Within r2SCAN, rhombohedral ordered Mg0.25Zn0.75 in R-3m is found to have a Zn 3d contribution to N(EF) in states per eV per Zn atom of 0.006.
Within HSE06 with spin–orbit coupling, ZnInAlTe3Se in P1 is found to have an intrinsic thermopower at 900 K with a scattering rate proportional to the density of states of -100 uV/K.